* Mo2N in P6_3/mmc: PET-MAD-S 1.6 (machine-learned potential) (remark: without LO-TO splitting) highest optical phonon frequency at Γ 525 cm⁻¹